Computed values

| crystal | space group | system | functional | result | experimental value |
|---|---|---|---|---|---|
| Ba2 Na2 O2 S4 U1 | P-1, No. 2 | F replacing O (FO) | r²SCAN with HSE06 band edges | zero-phonon line energy E$_{ZPL}$ for capture of an electron by the defect with charge +1 1.66 eV; lattice relaxation energy for electron capture by the +1 charge state 0.58 eV; average vibrational quantum for electron capture by a centre of charge +1 46 meV; lower bound to the Huang-Rhys S factor for electron capture at a centre in charge state +1 12.7; classical barrier for nonradiative electron capture in the +1 charge state 0.50 eV; peak photon energy emitted if electron capture by the +1 charge state is radiative 1.08 eV | - |
| Li3 S3 Sc2 Te3 Y1 | P31m, No. 157 | -0.8% biaxial strain in the (10-10) plane | PET-OMAD-S (machine-learned potential) | volume 23.8 Å³ per atom | - |
| S3 Sb4 Se3(001) slab | P2$_{1}$/m, No. 11 | top layer Se, then Sb and Se, from the bulk band edges | HSE06 | surface electron affinity χ 4.04 eV | - |
| Si | - | - | r²SCANh | TO phonon wavenumber at the Brillouin zone centre 526 cm⁻¹; longitudinal optical phonon frequency at the Γ point 526 cm⁻¹ | zone-centre TO phonon 520 cm⁻¹ (diamond, degenerate with LO, Raman), zone-centre LO phonon 63 meV (300 K) |